Task: estimate the PBEsol result for PbGe<sub>3</sub>O<sub>8</sub> in Immm.
Answer: unit cell volume (24 atoms) 254.0 Å³

Task: estimate the mBEEF result for TiRu4Si2Ge in Pmmm.
Answer: volume of the conventional unit cell (8 atoms) 103.4 Å³ and volume per atom 12.93 Å³

Task: estimate the PBEsol result for Fe<sub>2</sub>PtNi in Pmm2.
Answer: unit-cell volume (4 atoms) 48.73 Å³

Task: estimate the r2SCAN result for SrFe<sub>2</sub>F<sub>6</sub> in P-31m.
Answer: unit-cell volume 130.9 Å³ and number of formula units Z 1